First-principles data

At the vdW-DF2 level, Si₄TiZr (F222) shows a cell volume of 400.4 Å³ and a number of formula units Z of 4. According to r2SCAN+D3(BJ)-ATM, GeHgRb₂Se₄ (I4̄2m) has a cell volume (16 atoms) of 470.6 Å³. According to PBEsol, Sr2Bi2O7 (Imma) has a cell volume (44 atoms) of 663.2 Å³ and a volume per atom of 15.07 Å³. According to PBEsol, Mo4Ru6CoNi (Cm) has a cell volume (Z = 2) of 324.7 Å³. According to PBE, Ge₃Hf₃Ru₂ (Cmcm) has a cell volume (32 atoms) of 557.8 Å³. According to PBEsol, orthorhombic BaH₂ has a cell volume (12 atoms) of 210.5 Å³ and a volume per atom of 17.54 Å³. According to r2SCAN+U, Cu₈FeO₂₂Sr₆Y₃ (Pmm2) has a cell volume (Z = 1) of 491.2 Å³. According to MACE-MPA-0 (machine-learned potential), IrNi (Pm3̄m) has a cell volume of 25.68 Å³, a number of formula units Z of 1 and a volume per atom of 12.84 Å³. According to r2SCAN+rVV10, BiCl₆Lu (C2) has a cell volume of 474.1 Å³ and a number of formula units Z of 2. At the PBEsol level, O₆SeW (R3̄) shows a cell volume (hexagonal axes) of 262.4 Å³ and a number of atoms in the cell of 24. At the PBE level, L21 Cu₂InTi shows a cell volume (Z = 4) of 245.6 Å³ and a volume per atom of 15.35 Å³. According to PET-MAD-S 1.6 (machine-learned potential), Cd₂HgSe₄Sn (I4̄) has a cell volume (Z = 2) of 500.6 Å³. At the MACE-MPA-0 (machine-learned potential) level, HfSe₆Zr₂ (I4/mmm) shows a cell volume (18 atoms) of 426.3 Å³. At the PW91 level, ordered In₀.₅Ga₀.₅Sb (P3m1) shows a cell volume of 131.5 Å³ and a number of atoms in the cell of 4. At the SevenNet-0 (machine-learned potential) level, LuWN3 (R3c) shows a cell volume (hexagonal axes, Z = 6) of 371.8 Å³. According to r2SCAN+rVV10, PuS₄SrTl₂ (P2/m) has a cell volume (8 atoms) of 219.2 Å³. At the PBE+D3(BJ) level, HfSSe (P3m1) (remark: doubtful) shows a cell volume (Z = 1) of 68.62 Å³ and a volume per atom of 22.87 Å³. At the vdW-DF2 level, S₂SbSnY₄ (P2/m) shows a cell volume (8 atoms) of 219.7 Å³. According to LDA, CsO₈S₂Sc (P3̄m1) has a cell volume of 191.0 Å³ and a number of formula units Z of 1. According to LDA, C₂Hf (P6/mmm) has a cell volume of 27.14 Å³ and a number of formula units Z of 1. At the WC level, C₅Ta₃Ti₂ (C2/m) shows a cell volume of 213.1 Å³ and a number of atoms in the cell of 20. At the HSE06 level, ordered Mg₀.₃₇₅Zn₀.₆₂₅S₀.₇₅Te₀.₂₅ (P3m1) shows a cell volume (16 atoms) of 371.2 Å³ and a volume per atom of 23.20 Å³. At the LDA level, Ruddlesden-Popper Sr2TiO4 (I4/mmm) shows a cell volume (14 atoms) of 181.1 Å³. According to r2SCAN, AuGaO2 (P63/mmc) has a cell volume (Z = 2) of 96.73 Å³ and a volume per atom of 12.09 Å³.